CsNO2 [P3_121], potassium substituting for cesium by r2SCAN with HSE06 band edges => trap level Et − Ev (1+/0) 1.45 eV, trap depth Ec − Et (1+/0) 2.84 eV
antifluorite Na2S, fluorine substituting for sulfur by DD-RSH-CAM => trap level Et − Ev (1+/0) 3.87 eV, trap depth Ec − Et (1+/0) 1.07 eV, trap level Et − Ev (0/1-) 4.56 eV, trap depth Ec − Et (0/1-) 0.39 eV
xenotime ErO4P, zirconium substituting for erbium by r2SCAN with HSE06 band edges (remark: 4f levels left out) => trap level Et − Ev (1+/0) 5.26 eV, trap depth Ec − Et (1+/0) 2.83 eV
MgSe2Zn [Pmn2_1], zinc vacancy by HSE06 hybrid DFT (remark: further charges may be stable) => trap level Et − Ev (2+/0) 0.71 eV, trap depth Ec − Et (2+/0) 2.27 eV, trap level Et − Ev (0/1-) 0.84 eV, trap depth Ec − Et (0/1-) 2.14 eV, trap level Et − Ev (1-/2-) 1.18 eV, trap depth Ec − Et (1-/2-) 1.80 eV
H13LiMg4Os2 [P6_3/mmc], magnesium on the osmium site by DD-RSH-CAM => trap level Et − Ev (2+/0) 3.21 eV, trap depth Ec − Et (2+/0) 2.59 eV
O6Sb2Zn [P4_2/mnm], interstitial hydrogen by r2SCAN with HSE06 band edges => trap level Et − Ev (1+/0) 2.74 eV, trap depth Ec − Et (1+/0) 0.02 eV
monoclinic Ba2BiO6Sb, lanthanum substituting for barium by HSE06 hybrid DFT => trap level Et − Ev (1+/1-) 2.54 eV, trap depth Ec − Et (1+/1-) 0.27 eV
Si-I, interstitial iron by r2SCAN meta-GGA => trap level Et − Ev (1+/0) 0.14 eV [lab value: Si (Fd-3m): defect level above the valence band = 0.4 eV (single crystal, for Fe, interstitial, donor)]
monoclinic GeP, phosphorus vacancy, site 4i at 0.34 0 0.95 by r2SCAN+rVV10 with HSE06 band edges (remark: further charges may be stable) => trap level Et − Ev (0/1-) 0.28 eV, trap depth Ec − Et (0/1-) 0.83 eV, trap level Et − Ev (1-/2-) 0.90 eV, trap depth Ec − Et (1-/2-) 0.22 eV
amorphous SiNO (atomic ratio Si:N:O = 40:40:20), zirconium substituting for silicon, mean over sites by HSE06 hybrid DFT (remark: this method failed its lab check in oxides; a learned potential made the glass; the carrier often lies away from the defect) => trap level Et − Ev (1+/0) 0.50 eV, trap depth Ec − Et (1+/0) 4.18 eV
wurtzite BeO [P63mc], B on Be's site next to a vacancy of Be by r2SCAN meta-GGA => trap level Et − Ev (2+/1+) -0.45 eV, trap level Et − Ev (1+/0) 0.57 eV, trap level Et − Ev (0/1-) 1.28 eV, trap level Et − Ev (1-/3-) 7.53 eV
Ag2BeS4Si [I-4], silicon on the sulfur site by r2SCAN with HSE06 band edges (remark: further charges may be stable) => trap level Et − Ev (4+/1+) 0.10 eV, trap depth Ec − Et (4+/1+) 3.28 eV, trap level Et − Ev (1+/0) 0.93 eV, trap depth Ec − Et (1+/0) 2.45 eV, trap level Et − Ev (0/1-) 1.79 eV, trap depth Ec − Et (0/1-) 1.59 eV
cubic O3Sc2 [Ia-3], interstitial carbon by DD-RSH-CAM (remark: further charges may be stable) => trap level Et − Ev (4+/2+) 3.59 eV, trap depth Ec − Et (4+/2+) 3.70 eV, trap level Et − Ev (2+/1+) 4.18 eV, trap depth Ec − Et (2+/1+) 3.10 eV, trap level Et − Ev (1+/0) 4.83 eV, trap depth Ec − Et (1+/0) 2.46 eV
HMgN [P6/m], oxygen substituting for nitrogen, site 6j at 0.14 0.63 0 by HSE06 hybrid DFT => trap level Et − Ev (1+/1-) 2.95 eV, trap depth Ec − Et (1+/1-) 0.56 eV
amorphous SiO (atomic ratio Si:O = 33.3:66.7), europium substituting for silicon, mean over sites by HSE06 hybrid DFT (remark: this method failed its lab check; a learned potential made the glass; HSE06 spreads holes too much in silica) => trap level Et − Ev (0/1-) 2.31 eV, trap depth Ec − Et (0/1-) 5.18 eV, trap level Et − Ev (1-/2-) 7.00 eV, trap depth Ec − Et (1-/2-) 0.49 eV
X2-Lu2O5Si, oxygen vacancy, site 8f at 0.09 0.49 0.14 by r2SCAN with HSE06 band edges (remark: further charges may be stable) => trap level Et − Ev (2+/0) 3.52 eV, trap depth Ec − Et (2+/0) 2.73 eV
Se3TeZn4 [P-43m], interstitial hydrogen by DD-RSH-CAM => trap level Et − Ev (1+/1-) 1.54 eV, trap depth Ec − Et (1+/1-) 1.07 eV
CaGa2Se4 [Fddd], Ca on Ga's site, site 32h at 0.08 0.3 0.25 by r2SCAN with HSE06 band edges (remark: further charges may be stable) => trap level Et − Ev (0/1-) 0.72 eV, trap depth Ec − Et (0/1-) 2.31 eV
BCoO3 [R-3c], nitrogen substituting for oxygen by HSE06 hybrid DFT => trap level Et − Ev (0/1-) 2.73 eV, trap depth Ec − Et (0/1-) 0.53 eV
orthorhombic Al2Mo3O12, chlorine substituting for oxygen, site 8d at 0.17 0.14 0.19 by r2SCAN with HSE06 band edges (remark: further charges may be stable) => trap level Et − Ev (1+/0) 3.58 eV, trap depth Ec − Et (1+/0) 1.71 eV
K6O7Si2 [P2_1/c], carbon substituting for oxygen, site 2a at 0 0 0 by HSE06 hybrid DFT => trap level Et − Ev (2+/1+) 0.66 eV, trap depth Ec − Et (2+/1+) 4.59 eV, trap level Et − Ev (1+/0) 1.80 eV, trap depth Ec − Et (1+/0) 3.45 eV, trap level Et − Ev (0/1-) 3.64 eV, trap depth Ec − Et (0/1-) 1.62 eV
O8PbSe2U [Pmc2_1], vanadium substituting for uranium by DD-RSH-CAM => trap level Et − Ev (0/1-) 1.63 eV, trap depth Ec − Et (0/1-) 3.75 eV
CsNaO3Ti [Cmcm], niobium substituting for titanium by HSE06 hybrid DFT (remark: further charges may be stable) => trap level Et − Ev (1+/0) 4.04 eV, trap depth Ec − Et (1+/0) 1.12 eV
MgPSeS2 [C2/m], F on S's site by r2SCAN+rVV10 with HSE06 band edges => trap level Et − Ev (1+/0) 0.84 eV, trap depth Ec − Et (1+/0) 2.61 eV, trap level Et − Ev (0/1-) 1.24 eV, trap depth Ec − Et (0/1-) 2.21 eV
Ag2CdO4 [I4_1/a], silver on the cadmium site by HSE06 hybrid DFT => trap level Et − Ev (1+/0) 0.61 eV, trap depth Ec − Et (1+/0) 1.54 eV, trap level Et − Ev (0/1-) 1.81 eV, trap depth Ec − Et (0/1-) 0.34 eV
beta-N4Si3 [P6_3/m], aluminum substituting for silicon complexed with a nitrogen vacancy by r2SCAN meta-GGA => trap level Et − Ev (2+/0) 0.29 eV, trap level Et − Ev (0/1-) 2.91 eV, trap level Et − Ev (1-/2-) 3.40 eV
F6HoNaRb2 [I4/m], magnesium substituting for sodium by r2SCAN with HSE06 band edges (remark: further charges may be stable; 4f levels left out) => trap level Et − Ev (1+/0) 8.10 eV, trap depth Ec − Et (1+/0) 0.79 eV
Ga2GeMgN4 [I-42m], silicon substituting for gallium by r2SCAN with HSE06 band edges => trap level Et − Ev (1+/0) 3.39 eV, trap depth Ec − Et (1+/0) 0.03 eV
enargite-type Cu3PS4, interstitial sulfur by HSE06 hybrid DFT (remark: further charges may be stable) => trap level Et − Ev (0/1-) 1.18 eV, trap depth Ec − Et (0/1-) 1.07 eV
NiAs-type BaO, carbon substituting for oxygen by r2SCAN with HSE06 band edges => trap level Et − Ev (0/1-) 2.78 eV, trap depth Ec − Et (0/1-) 1.03 eV
BaO8TeV2 [P2_1/c], tellurium on the barium site by r2SCAN with HSE06 band edges (remark: From another starting structure this defect rearranged the whole cell, so a lower form exists, its energies are upper limits, and its levels may be wrong) => trap level Et − Ev (4+/2+) 1.04 eV, trap depth Ec − Et (4+/2+) 2.84 eV, trap level Et − Ev (2+/1+) 2.04 eV, trap depth Ec − Et (2+/1+) 1.84 eV
c-In2O3, silicon substituting for indium, site 8a at 0 0 0 by DD-RSH-CAM (remark: further charges may be stable) => trap level Et − Ev (1+/0) 3.67 eV, trap depth Ec − Et (1+/0) 0.03 eV